r²SCAN+rVV10 predicts that potassium gadolinium copper selenide (KGd2CuSe4) in Cmcm, No. 63 has a bulk modulus B0 of 50 GPa.